Crystal	Symmetry	Theory	Result
rhombohedral AlB₄P₃As₂	R3m, #160	SCAN+rVV10	volume of the conventional unit cell (hexagonal axes, 30 atoms) 419.0 Å³; volume per atom 13.97 Å³
orthorhombic La₂Au₃Al₅	Ibam, #72	r²SCAN	volume of the unit cell 830.0 Å³; number of atoms in the cell 40
tetragonal Ba₄Zr₂SnPbO₁₂	I4/mmm, #139	PBEsol	conventional cell volume (40 atoms) 588.1 Å³
tetragonal Cs₂SnPbI₆	P4/m, #83	PBE	conventional cell volume 498.5 Å³; number of atoms in the cell 10
post-perovskite ferric oxide	Cmcm, #63	r2SCAN+U	unit-cell volume 191.2 Å³; number of atoms in the cell 20
triclinic Li₆FeB₄O₁₀	P1̄, #2	PBE+U	cell volume 205.0 Å³; number of atoms in the cell 21; volume per atom 9.760 Å³
monoclinic LiLu₂SbO₆	P2₁/c, #14	HSE06	unit cell volume 234.4 Å³; number of formula units Z 2; volume per atom 11.72 Å³
MnFe2Ni9	P4/mmm	MACE-MPA-0 (machine-learned potential)	unit cell volume (Z = 1) 135.1 Å³; volume per atom 11.26 Å³
tetragonal Sc₄Cu₄O₄SSe₃	P4mm, #99	r²SCAN	unit cell volume 231.5 Å³; number of formula units Z 1
tetragonal Pt₃Ni₂Au	P4/mmm, #123	MACE-MPA-0 (machine-learned potential)	conventional cell volume (6 atoms) 87.44 Å³
monoclinic LiAgCuMnO₄	Pm, #6	r2SCAN+U	conventional cell volume (8 atoms) 85.60 Å³; volume per atom 10.70 Å³
antifluorite Rb2Se	Fm-3m	r2SCAN+D4	volume of the unit cell (12 atoms) 517.4 Å³; volume per atom 43.11 Å³
C7H3F2As	P21/m	r2SCAN+D4	conventional cell volume (Z = 2) 349.8 Å³; volume per atom 13.46 Å³
orthorhombic PdNO₂F₆	Cmmm, #65	rev-vdW-DF2	volume of the conventional unit cell (20 atoms) 252.2 Å³
trigonal Sn₄Se₅S₃	P3m1, #156	PET-MAD-S 1.6+D3(BJ) (machine-learned potential)	conventional cell volume 298.1 Å³; number of formula units Z 1; volume per atom 24.84 Å³
rhombohedral ScSI	R3̄m, #166	r2SCAN+D3(BJ)	conventional cell volume (hexagonal axes) 493.3 Å³; number of atoms in the cell 18; volume per atom 27.40 Å³
beta-cobalt	-	LDA	unit-cell volume 40.11 Å³; number of atoms in the cell 4
tetragonal InGa₂P₃	I4̄m2, #119	MS1	unit cell volume (Z = 2) 266.8 Å³
FeCoNi	Amm2	EAM (force field)	cell volume V (12 atoms) 134.2 Å³
orthorhombic Pb₂CdS₃	Immm, #71	HSE06	unit cell volume 293.9 Å³; number of formula units Z 2
trigonal TiTa₆Nb₂	P3̄m1, #164	r²SCAN	volume of the conventional unit cell (Z = 1) 161.2 Å³; volume per atom 17.91 Å³
orthorhombic WGeSi	Pmc2₁, #26	PET-OMAD-S (machine-learned potential)	unit cell volume 177.4 Å³; number of atoms in the cell 12
ZnIn2S4	Ama2	PBEsol	unit-cell volume 654.1 Å³; number of formula units Z 4; volume per atom 23.36 Å³
orthorhombic La₂PdSi	Amm2, #38	HISS+SOC	unit-cell volume (Z = 2) 213.1 Å³